Calculated properties

r²SCAN run on Hf3N4Nb2 in No. 166 finished: unit cell volume (hexagonal axes, 27 atoms) = 332.4 Å³
r2SCAN+rVV10 run on In2Si3TeZr2 in No. 59 finished: cell volume V = 670.1 Å³, number of formula units Z = 4
PET-OMAD-S (machine-learned potential) run on B6N3AsP2 in P31m finished: volume of the unit cell = 107.9 Å³, number of atoms in the cell = 12
r²SCAN run on Cr7V in No. 139 finished: unit cell volume = 184.3 Å³, number of atoms in the cell = 16
LDA run on AgTl in P4/mmm finished: volume of the unit cell = 41.37 Å³, number of atoms in the cell = 2
vdW-DF-cx run on PdPtSr2 in No. 160 finished: cell volume V (hexagonal axes) = 388.6 Å³, number of atoms in the cell = 12, volume per atom = 32.38 Å³
HSE06 run on Bi3CoLa2Rh4 in No. 115 finished: unit cell volume (10 atoms) = 217.5 Å³
MACE-MPA-0 (machine-learned potential) run on AlAs3In5Sb3 in No. 156 finished: cell volume = 381.9 Å³, number of formula units Z = 1